1. trigonal AlNbTiC (P3̄m1, no. 164): PET-OMAD-S (machine-learned potential) unit cell volume 111.7 Å³, number of formula units Z 2
2. monoclinic ZnHfBaAs₃ (P2₁/m, no. 11): r2SCAN+rVV10 cell volume 297.6 Å³, number of formula units Z 2, volume per atom 24.80 Å³
3. monoclinic sodium antimonite (C2/c, no. 15): r2SCAN+rVV10 unit-cell volume 238.9 Å³, number of atoms in the cell 16
4. orthorhombic MoNb₂TiN₄ (Pmm2, no. 25): rVV10 unit-cell volume 85.12 Å³, number of formula units Z 1, volume per atom 10.64 Å³
5. orthorhombic Bi₂GaZr₂Hf₄ (Amm2, no. 38): PET-OMAD-S (machine-learned potential) volume of the conventional unit cell 389.8 Å³, number of formula units Z 2
6. rhombohedral GaFe₃Mg₂ (R3̄m, no. 166): MS-PBEl conventional cell volume (hexagonal axes) 267.5 Å³, number of formula units Z 3
7. chrysoberyl (beryllium aluminate): r2SCAN volume of the conventional unit cell 227.6 Å³, number of formula units Z 4
8. KNaCd2H6 (R32): r2SCAN cell volume (hexagonal axes, 30 atoms) 390.0 Å³
9. trigonal Mg₂SrSb₂ (P3̄m1, no. 164): PBE cell volume 154.1 Å³, number of formula units Z 1
10. MgY2Zn (P4/mmm): r2SCAN unit cell volume 100.6 Å³, number of formula units Z 1
11. alpha-tungsten monoboride: rVV10 unit cell volume (16 atoms) 170.1 Å³
12. trigonal Ga₂Ag₂CaSr (P3̄m1, no. 164): HSE06 cell volume (6 atoms) 146.8 Å³, volume per atom 24.47 Å³
13. Mo3VS2Se6 (Pm): rev-vdW-DF2 unit cell volume (Z = 1) 235.1 Å³
14. hexagonal SnTaSe₂ (P6̄m2, no. 187): PBEsol unit cell volume 91.53 Å³, number of atoms in the cell 4
15. rhombohedral In₂GeS (R3̄m, no. 166): r2SCAN-L unit cell volume (hexagonal axes) 274.0 Å³, number of formula units Z 3
16. V2Re7 (P-3m1): r2SCAN unit cell volume (Z = 1) 129.7 Å³, volume per atom 14.41 Å³
17. monoclinic Bi₄NO₄Br (C2/m, no. 12): PBEsol volume of the unit cell 357.6 Å³, number of formula units Z 2
18. Cu3Au-type Cu₃Pd: r2SCAN volume of the conventional unit cell (4 atoms) 49.76 Å³
19. Zr3S5Se (R3): rVV10 conventional cell volume (hexagonal axes) 638.1 Å³, number of atoms in the cell 27
20. Cs3Co2Fe2O8 (P1): r2SCAN+U unit cell volume (Z = 1) 285.5 Å³
21. Ta4PtC3 (P63/mmc): r2SCAN unit cell volume 202.6 Å³, number of atoms in the cell 16
22. SnGeSe4 (P2/m): PBE+D3(BJ) volume of the conventional unit cell 142.4 Å³, number of formula units Z 1
23. hexagonal NbCsS₂ (P6₃/mmc, no. 194): r2SCAN+rVV10 volume of the conventional unit cell (Z = 2) 178.0 Å³, volume per atom 22.25 Å³
24. monoclinic CdBi₂O₄ (C2/m, no. 12): r2SCAN+D4 cell volume V (Z = 2) 230.3 Å³
25. tetragonal Sn₂Ru (I4/mcm, no. 140): SCAN conventional cell volume (12 atoms) 230.7 Å³, volume per atom 19.23 Å³
26. tetragonal TlIr₂As₂ (I4/mmm, no. 139): r2SCAN conventional cell volume (10 atoms) 216.0 Å³
27. orthorhombic Al₂NiY (Cmcm, no. 63): HISS unit-cell volume 281.5 Å³, number of atoms in the cell 16
28. tetragonal CaGeN (P4/nmm, no. 129): MACE-MPA-0 (machine-learned potential) unit cell volume (6 atoms) 96.07 Å³
29. ZrSe2Cl2 (C2/m): HSE06+D3 conventional cell volume (20 atoms) 511.8 Å³
30. tetragonal AgRbC₂ (P4/mmm, no. 123): PBEsol cell volume V 104.6 Å³, number of formula units Z 1
31. tetragonal Mo₂VTi₂ (I4/mmm, no. 139): r2SCAN unit-cell volume (Z = 2) 155.8 Å³
32. RbCdIrBr6 (P312): r2SCAN unit cell volume 313.8 Å³, number of atoms in the cell 9